Computed values

When BaBiO2Cl (Cmcm) (at 600 K) is calculated with DFT-r2SCAN, the lattice thermal conductivity is 1.8 W/mK, the lattice thermal conductivity κ<sub>l</sub> in the absence of isotopic disorder is 1.8 W/mK, the lattice thermal conductivity including grain-boundary scattering (100 nm grains) is 1.6 W/mK, the lattice heat diffusivity is 1.0 mm²/s, the C<sub>V</sub> is 1.81 MJ/(m³ K) and the heat-capacity-weighted anharmonic linewidth-to-frequency ratio in percent is 6.7.

We ran r2SCAN+U on Fe2ZrO5 (Cmcm) (at 300 K) and found that its lattice thermal conductivity is 6.7 W/mK, its lattice thermal conductivity κ<sub>l</sub> in the absence of isotopic disorder is 6.7 W/mK, its lattice thermal conductivity including grain-boundary scattering (100 nm grains) is 4.0 W/mK, its lattice heat diffusivity is 2.6 mm²/s, its C<sub>V</sub> is 2.57 MJ/(m³ K) and its heat-capacity-weighted anharmonic linewidth-to-frequency ratio in percent is 3.3.

When Y<sub>3</sub>ONS<sub>2</sub> (C2/m) (T = 600 K) is calculated with DFT-r2SCAN, the κ<sub>lat</sub> (a axis) is 3.2 W/mK, the lattice contribution to the b-axis thermal conductivity is 5.2 W/mK and the phonon thermal conductivity parallel to c is 2.6 W/mK.

We ran DFT-r2SCAN on Ti2Pd2InSb (I-42d) (at 600 K) and found that its κ<sub>lat</sub> (a axis) is 5.7 W/mK, its lattice contribution to the b-axis thermal conductivity is 5.7 W/mK and its phonon thermal conductivity parallel to c is 5.5 W/mK.

We ran DFT-r2SCAN on BaCa(SeO<sub>4</sub>)<sub>2</sub> (R-3) (T = 300 K) and found that its lattice thermal conductivity is 1.6 W/mK, its lattice thermal conductivity κ<sub>l</sub> in the absence of isotopic disorder is 1.6 W/mK, its lattice thermal conductivity including grain-boundary scattering (100 nm grains) is 1.4 W/mK, its lattice heat diffusivity is 0.78 mm²/s, its C<sub>V</sub> is 2.06 MJ/(m³ K) and its heat-capacity-weighted anharmonic linewidth-to-frequency ratio in percent is 4.0.

When IrP<sub>2</sub> (P2<sub>1</sub>/c) (T = 600 K) is calculated with DFT-r2SCAN, the lattice thermal conductivity is 24 W/mK, the lattice thermal conductivity κ<sub>l</sub> in the absence of isotopic disorder is 24 W/mK, the lattice thermal conductivity including grain-boundary scattering (100 nm grains) is 11 W/mK, the lattice heat diffusivity is 9.3 mm²/s, the C<sub>V</sub> is 2.58 MJ/(m³ K) and the heat-capacity-weighted anharmonic linewidth-to-frequency ratio in percent is 0.73.

When SrAlTaO<sub>5</sub> (C2/c) (T = 600 K) is calculated with DFT-r2SCAN, the κ<sub>lat</sub> (a axis) is 2.6 W/mK, the lattice contribution to the b-axis thermal conductivity is 1.8 W/mK and the phonon thermal conductivity parallel to c is 2.6 W/mK.

When ScWN<sub>3</sub> (P2<sub>1</sub>/m) (T = 300 K) is calculated with DFT-r2SCAN, the κ<sub>lat</sub> (a axis) is 14 W/mK, the lattice contribution to the b-axis thermal conductivity is 21 W/mK and the phonon thermal conductivity parallel to c is 13 W/mK.